SrBi$_4$S$_7$ in Cm, element: S, site: S2 / BSE on r2SCAN / depth of the S K edge's first peak under the conduction band by the Bethe-Salpeter equation: -0.5 eV / linear dichroism of the S K edge: 0.30 Mb